Calculated properties

formula; space group; system; theory; result
NbV₃Ru₆; P2₁/m, no. 11; -; r²SCAN; "energy above hull 32 meV/atom; cohesive energy 6.10 eV/atom; states at Fermi level 0.55 per eV per atom; unenhanced Sommerfeld coefficient 13.0 mJ/(mol K²); density 10.14 g/cm³"
Zr₄CSb₂N; P3̄m1, no. 164; -; r²SCAN; "energy above hull 98 meV/atom; cohesive energy 6.11 eV/atom; states at Fermi level 0.45 per eV per atom; unenhanced Sommerfeld coefficient 8.40 mJ/(mol K²); density 7.41 g/cm³; formation energy with spin-orbit coupling -1.076 eV/atom"
SmNiTl; P-62m; element: Ni; PBEsol, harmonic; "ratio of the lowest phonon gap's upper edge to its lower (1 if there is no gap) by PBEsol 1.11; zero-point energy by PBEsol 19.3 meV per atom; vibrational entropy at 298 K by PBEsol 133.2 J/(mol K); mean frequency of Ni's vibrations by PBEsol 131 cm⁻¹; mean force constant of Ni by PBEsol 62 N/m; root-mean-square displacement of Ni along one axis at 0 K by PBEsol 0.0489 Å"
La4AsTeSe2; P2/m; -; r2SCAN+rVV10; "energy above hull 21 meV/atom; cohesive energy 5.56 eV/atom; states at Fermi level 0.46 per eV per atom; unenhanced Sommerfeld coefficient 8.64 mJ/(mol K²); density 6.37 g/cm³; formation energy with spin-orbit coupling -2.071 eV/atom"
Ra₂AmOsO₆; Fm3̄m, no. 225; -; r²SCAN; "energy above hull 0.0 meV/atom; cohesive energy 5.56 eV/atom; states at Fermi level 0.05 per eV per atom; unenhanced Sommerfeld coefficient 1.2 mJ/(mol K²); density 10.42 g/cm³; formation energy with spin-orbit coupling -2.544 eV/atom"
FePbGe; Ima2, no. 46; in the unit cell of FeSnPb; PBEsol+DMFT; electronic heat capacity coefficient γ 73.08 mJ/(mol K²)
K₂Al₂Sb₂O₇; P3̄m1, no. 164; -; r²SCAN; "vibrational entropy (50 K) 36 J/(mol K); vibrational entropy (100 K) 104 J/(mol K); vibrational entropy (200 K) 220 J/(mol K); vibrational entropy (298 K) 309 J/(mol K); vibrational entropy (600 K) 500 J/(mol K); vibrational entropy (1000 K) 658 J/(mol K)"
ordered FrMg₀.₅Zn₁.₅F₆; R3̄m, no. 166; -; r²SCAN; "energy above hull 0.0 meV/atom; states at Fermi level 0.27 per eV per atom; unenhanced Sommerfeld coefficient 5.85 mJ/(mol K²); density 5.38 g/cm³; formation energy with spin-orbit coupling -2.655 eV/atom"
HfZr₂CrC₄; C2/m, no. 12; -; PBEsol+DMFT; electronic heat capacity coefficient γ 42.896 mJ/(mol K²)
Nb₂Ir₂Au; P4/mbm, no. 127; -; r²SCAN; "energy above hull 44 meV/atom; cohesive energy 6.55 eV/atom; states at Fermi level 0.63 per eV per atom; unenhanced Sommerfeld coefficient 7.45 mJ/(mol K²); density 15.09 g/cm³; formation energy with spin-orbit coupling -0.441 eV/atom"
NbV₂Ga₃; Cmmm, no. 65; -; r²SCAN; "energy above hull 56 meV/atom; cohesive energy 4.34 eV/atom; states at Fermi level 0.47 per eV per atom; unenhanced Sommerfeld coefficient 6.72 mJ/(mol K²); density 7.49 g/cm³"
TiTa₅W₄; P4/mmm, no. 123; -; r²SCAN; "energy above hull 33 meV/atom; cohesive energy 7.69 eV/atom; states at Fermi level 0.90 per eV per atom; unenhanced Sommerfeld coefficient 21.3 mJ/(mol K²); density 16.51 g/cm³; formation energy with spin-orbit coupling -0.055 eV/atom"
LaPdBi; P6₃mc, no. 186; -; r2SCAN+rVV10; "energy above hull 44 meV/atom; cohesive energy 4.79 eV/atom; states at Fermi level 0.07 per eV per atom; unenhanced Sommerfeld coefficient 0.51 mJ/(mol K²); density 9.68 g/cm³; formation energy with spin-orbit coupling -1.025 eV/atom"
Pt₂Pd₂Ni₅; C2/m, no. 12; -; PBEsol+DMFT; electronic heat capacity coefficient γ 104.67 mJ/(mol K²)
Sc₃BSn; Pm3̄m, no. 221; -; r²SCAN; "mean linear thermal expansion coefficient at 300 K 8.840 10⁻⁶/K; mean Grüneisen parameter at 300 K 1.307; heat capacity at constant pressure at 300 K 109.25 J/(mol K); entropy at 298.15 K 136.50 J/(mol K)"
CaYPdAg; F-43m; -; r²SCAN; "energy above hull 94 meV/atom; cohesive energy 3.81 eV/atom; states at Fermi level 0.61 per eV per atom; unenhanced Sommerfeld coefficient 5.72 mJ/(mol K²); density 6.31 g/cm³"